{"compound": "In2ZrSe3", "space_group": "P21/m", "system": "(20-1) surface", "method": "r²SCAN+rVV10", "specific surface energy [J m-2]": 0.25}
{"compound": "RhCuB", "space_group": "Fdd2", "system": "(101) facet", "method": "DFT-r2SCAN", "specific surface energy [J m-2]": 1.85}
{"compound": "Fm-3m PbSe(110) on I41/a NbO2(100)", "method": "r²SCAN+rVV10 with HSE06 band edges", "ΔEv (PbSe relative to NbO2) [eV]": 0.128}
{"compound": "a-Zn37.5In10O52.5", "method": "r²SCAN+rVV10", "remark": "a learned potential made the glass; this method failed its lab check; its conductivities tend to be low", "thermal conductivity (Allen-Feldman, 100 K) [W m-1 K-1]": 0.477, "thermal conductivity (Allen-Feldman, 150 K) [W m-1 K-1]": 0.608, "thermal conductivity (Allen-Feldman, 200 K) [W m-1 K-1]": 0.696, "thermal conductivity (Allen-Feldman, 250 K) [W m-1 K-1]": 0.754, "thermal conductivity (Allen-Feldman, 400 K) [W m-1 K-1]": 0.840, "thermal conductivity (Allen-Feldman, 500 K) [W m-1 K-1]": 0.864}
{"compound": "K4Mg2PbSn", "space_group": "Amm2", "method": "DFT-r2SCAN", "zz component of the Sn electric-field-gradient tensor in its principal axis system [×10²¹ V/m²]": 2.24, "Sn-site field-gradient asymmetry parameter": 0.64}
{"compound": "Mg2Sn2As3P", "space_group": "C2", "method": "DFT-HSE06", "ion-clamped dielectric constant": 8.85, "RI": 2.98, "double refraction": 0.107, "electronic zero-frequency reflectivity R(0)": 0.247, "optical polarizability [Å³ per formula unit]": 36.9}
{"compound": "α-quartz SiO2", "space_group": "P3221", "system": "Zr on Si's site next to a vacancy of O", "method": "DFT-HSE06", "remark": "Zr_Si–v_O(+2) may not be converged; shallow levels aren't counted", "highest stable charge state [e]": 2}
{"compound": "ScPt5Ge", "space_group": "P4/mmm", "method": "DFT-r2SCAN", "bare conduction-electron plasma energy Ep [eV]": 4.42, "minimum Drude plasma frequency over polarization directions [eV]": 3.82, "lowest bulk plasmon energy [eV]": 22.58, "fraction of incident sunlight absorbed by an opaque specimen [%]": 43, "daylight transmittance of a 10 nm film [%]": 11, "hyperbolic bandwidth [eV]": 0.00}
{"compound": "La3Rh2Pt2Ge4", "space_group": "Immm", "method": "DFT-r2SCAN", "spectral reflectance R(λ) at 450 nm [%]": 42, "spectral reflectance R(λ) at 550 nm [%]": 39, "spectral reflectance R(λ) at 633 nm [%]": 43, "spectral reflectance R(λ) at 650 nm [%]": 44}
{"compound": "Ba2AgZnSn2", "space_group": "P-6m2", "method": "DFT-r2SCAN", "mean Bader charge on barium atoms [e]": 1.30, "mean Bader charge on silver atoms [e]": -0.62, "mean Bader charge on zinc atoms [e]": -0.22, "mean Bader charge on tin atoms [e]": -0.88}
{"compound": "FeOSe", "space_group": "P2_1/c", "method": "DFT-r2SCAN", "remark": "without LO-TO splitting", "highest-frequency Γ mode without LO–TO splitting [cm-1]": 398}
{"compound": "HfZn5", "space_group": "P-62m", "method": "DFT-r2SCAN", "density of states at the Fermi level [per eV per atom]": 0.32}
{"compound": "orthorhombic Ba2SiO4", "space_group": "Pnma", "system": "F on O's site, site 4c at 0.19 0.25 0.43", "method": "DFT-HSE06", "transition level ε(+1/-1) measured from the VBM [eV]": 4.84, "transition level ε(+1/-1) measured down from the CBM [eV]": 1.59}
{"compound": "Mg2Al2Se3S2", "space_group": "P-3m1", "system": "temp. 300 K", "method": "r²SCAN+rVV10", "κ_lat [W m-1 K-1]": 8.4, "lattice contribution to thermal conductivity in the isotopically pure limit [W m-1 K-1]": 8.8, "lattice thermal conductivity at a grain size of 100 nm [W m-1 K-1]": 5.3, "thermal diffusivity due to phonons [mm²/s]": 5.0, "ρc_v [MJ/(m³ K)]": 1.69, "anharmonic phonon linewidth as a percentage of phonon frequency (weighted by heat capacity)": 1.6}
{"compound": "LiCuNpO4", "space_group": "Imma", "method": "r²SCAN+U", "Cu 3d orbital occupancy per atom": 9.6, "band center ε_3d − EF of occupied Cu states [eV]": -1.66, "Np 6d orbital occupancy per atom": 1.7, "band center ε_6d − EF of occupied Np states [eV]": -5.43, "Np 5f orbital occupancy per atom": 3.7, "band center ε_5f − EF of occupied Np states [eV]": -3.09}
{"compound": "Zr2Fe3Al", "space_group": "P6_3/mmc", "method": "r²SCAN+rVV10", "ρ_calc [g/cc]": 6.89, "formation energy ΔEcp relative to the most competing phases [meV per atom]": -8, "atomization energy per atom [eV/atom]": 5.39, "electronic density of states at the Fermi level N(EF) [per eV per atom]": 0.57}